Calculated properties

Y-Rh-Ir compound YRh2Ir3 [P6/mmm, No. 191]; r²SCAN; reflectance at a wavelength of 450 nm: 60 %; reflectance at a wavelength of 550 nm: 66 %; reflectance at a wavelength of 633 nm: 67 %; reflectance at a wavelength of 650 nm: 68 %
cerium tungsten oxide Ce2W3O12 [C2/c, No. 15]; r2SCAN+U; C46: -4.0 GPa
potassium thallium gallium oxide K2TlGaO4 [I-4, No. 82]; r²SCAN; hull distance: 50 meV per atom; cohesive energy (E_coh): 3.81 eV atom⁻¹; calculated density: 5.12 g/cm^3; formation energy per atom including spin-orbit coupling: -1.557 eV atom⁻¹
Al6P3SbAs2 [Cm, No. 8], on the lattice of Ga6P3SbAs2; MACE-MPA-0 (machine-learned potential) (remark: without LO-TO splitting); highest optical phonon frequency at Γ: 396 cm-1
InAlGa2Cu4Pd4Zr4 [I-42m, No. 121]; PET-OMAD-S (machine-learned potential); cell volume per atom: 15.8 Å³/atom
Ga3Mg6Si2Ge [C2, No. 5]; LDA; near-Fermi-level density of states (DOS, window half-width ≈ 0.4 eV): 0.216 states/eV per atom; alloy formation enthalpy from the Amm2 parent compounds Mg2GaSi and Mg2GaGe: 0.005 meV per atom
Sc2Bi3Sb3S12 [R3]; SevenNet-l3i5 (machine-learned potential); E_form: -0.65 eV atom⁻¹
Zr2HfN2Te [P63/mmc, No. 194]; r²SCAN; E_form: -1.42 eV atom⁻¹
RuPS [P21/c, No. 14]; r²SCAN; ΔE(VB1–VB2): 0.49 eV
potassium bismuth copper sulfide KBiCu2S3 [P-1, No. 2]; r²SCAN; C11: 64.2 GPa; C12: 24.9 GPa; C13: 21.7 GPa; C22: 48.3 GPa; C23: 24.3 GPa; C33: 54.0 GPa
GeSiN2O [Cc], (010) surface, 11.3 Å film; HSE; E_vac − E_CBM: 3.47 eV
copper indium germanide Cu9In2Ge [P4/mmm, No. 123], +2% biaxial strain in the (110) plane; r²SCAN; near-Fermi-level density of states (DOS, window half-width ≈ 0.4 eV): 0.297 states/eV per atom; energy difference ΔE with respect to the unstrained lattice: 7.231 meV per atom; avg. in-plane stress (+ = tension): 4.169 GPa